Computed values

[HSE06 hybrid DFT] bixbyite Y₂O₃, Ge_Y–Ca_Y: net spin moment (charge +2) = 2 μB, net spin moment (charge +1) = 1 μB, net spin moment (charge 0) = 0 μB, net spin moment (charge -2) = 0 μB
[HSE06 hybrid DFT] zinc-blende SiGe [F-43m], Sb on Si's site next to a vacancy of Ge, an ordered alloy (remark: Sb_Si–v_Ge(-1) can rearrange into a lower defect; Sb_Si–v_Ge can rearrange into a lower defect): net spin moment (charge -1) = 0 μB
[HSE06 hybrid DFT] rutile GeO₂ [#136], V_Ge–Sb_Ge: net spin moment (charge -2) = 1 μB, net spin moment (charge -3) = 0 μB
[HSE06 hybrid DFT] diamond-cubic Ge, Si_Ge–N_Ge: net spin moment (charge +1) = 0 μB, net spin moment (charge 0) = 1 μB, net spin moment (charge -1) = 0 μB
[HSE06 hybrid DFT] anatase TiO2 [I41/amd], vacancy of O next to a vacancy of Ti: net spin moment (charge -2) = 0 μB
[HSE06 hybrid DFT] ordered Hf₀.₅Zr₀.₅O₂ [#7], Ta_Hf–Sr_Hf, modeled as an ordered alloy (remark: another spin is within 0.1 eV): net spin moment (charge -3) = 0 μB
[HSE06 hybrid DFT] quartz (SiO₂) [#154], Hf_Si–C_O: net spin moment (charge 0) = 2 μB
[HSE06 hybrid DFT] wurtzite ZnO [P63mc], Al on Zn's site next to Si on Zn's site: net spin moment (charge +3) = 0 μB
[HSE06 hybrid DFT] indium gallium zinc oxide InGaZnO₄ [#10], Hᵢ–Hf_In, modeled as an ordered alloy: net spin moment (charge +2) = 0 μB
[HSE06 hybrid DFT] monoclinic ZrO₂ [#14], Y_Zr: net spin moment (charge 0) = 1 μB, net spin moment (charge -1) = 0 μB
[HSE06 hybrid DFT] diamond cubic Si [Fd-3m], B on Si's site next to Sb on Si's site: net spin moment (charge 0) = 0 μB
[HSE06 hybrid DFT] HfSiO₄ [#141], B_Si: net spin moment (charge +1) = 2 μB, net spin moment (charge 0) = 1 μB, net spin moment (charge -1) = 0 μB